{"compound": "TiTa3N4", "space_group": "Pm-3m, No. 221", "method": "r²SCAN", "EFG tensor eigenvalue V_zz for Ti [×10²¹ V/m²]": 0.00, "EFG tensor eigenvalue V_zz for Ta [×10²¹ V/m²]": 2.03, "electric field gradient asymmetry η at the tantalum nucleus": 0.00, "modulus of the tantalum nuclear quadrupole coupling e²Qq/h [MHz]": 156, "highest nuclear quadrupole resonance frequency of tantalum [MHz]": 33.4}
{"compound": "NaAg2RhF6", "space_group": "R-3, No. 148", "method": "r²SCAN", "EFG tensor eigenvalue V_zz for Rh [×10²¹ V/m²]": -1.60, "electric field gradient asymmetry η at the rhodium nucleus": 0.00, "EFG tensor eigenvalue V_zz for F [×10²¹ V/m²]": 12.6, "electric field gradient asymmetry η at the fluorine nucleus": 0.20}
{"compound": "Rb2UO2S2", "space_group": "C2/m, No. 12", "method": "r2SCAN+rVV10", "EFG tensor eigenvalue V_zz for O [×10²¹ V/m²]": 0.92, "electric field gradient asymmetry η at the oxygen nucleus": 0.76, "modulus of the oxygen nuclear quadrupole coupling e²Qq/h [MHz]": 0.572, "highest nuclear quadrupole resonance frequency of oxygen [MHz]": 0.157, "EFG tensor eigenvalue V_zz for S [×10²¹ V/m²]": -4.94, "electric field gradient asymmetry η at the sulfur nucleus": 0.07}
{"compound": "CaYAgS3", "space_group": "Cmcm, No. 63", "method": "r²SCAN", "EFG tensor eigenvalue V_zz for Ag [×10²¹ V/m²]": 4.42, "electric field gradient asymmetry η at the silver nucleus": 0.10, "EFG tensor eigenvalue V_zz for Ca [×10²¹ V/m²]": -1.57, "electric field gradient asymmetry η at the calcium nucleus": 0.89, "modulus of the calcium nuclear quadrupole coupling e²Qq/h [MHz]": 1.55, "highest nuclear quadrupole resonance frequency of calcium [MHz]": 0.305}
{"compound": "RbC2N2I3", "space_group": "Pmmn, No. 59", "method": "r2SCAN+rVV10", "EFG tensor eigenvalue V_zz for N [×10²¹ V/m²]": -7.28, "electric field gradient asymmetry η at the nitrogen nucleus": 0.00, "modulus of the nitrogen nuclear quadrupole coupling e²Qq/h [MHz]": 3.60, "highest nuclear quadrupole resonance frequency of nitrogen [MHz]": 2.70}
{"compound": "Rb2KCdBr5", "space_group": "I4/mcm", "method": "r2SCAN+rVV10", "EFG tensor eigenvalue V_zz for Rb [×10²¹ V/m²]": -4.52, "electric field gradient asymmetry η at the rubidium nucleus": 0.48, "modulus of the rubidium nuclear quadrupole coupling e²Qq/h [MHz]": 14.6, "highest nuclear quadrupole resonance frequency of rubidium [MHz]": 7.58, "EFG tensor eigenvalue V_zz for K [×10²¹ V/m²]": -0.24, "electric field gradient asymmetry η at the potassium nucleus": 0.00}
{"compound": "Ca2Ni3RuAs4", "space_group": "P-4m2, No. 115", "method": "r²SCAN", "EFG tensor eigenvalue V_zz for Ca [×10²¹ V/m²]": -0.29, "electric field gradient asymmetry η at the calcium nucleus": 0.59, "modulus of the calcium nuclear quadrupole coupling e²Qq/h [MHz]": 0.282, "highest nuclear quadrupole resonance frequency of calcium [MHz]": 0.058, "EFG tensor eigenvalue V_zz for Ru [×10²¹ V/m²]": -3.92, "electric field gradient asymmetry η at the ruthenium nucleus": 0.00}
{"compound": "Ac5O4(TeO3)2I3", "space_group": "C2/m, No. 12", "method": "r²SCAN", "EFG tensor eigenvalue V_zz for Te [×10²¹ V/m²]": -46.4, "electric field gradient asymmetry η at the tellurium nucleus": 0.15}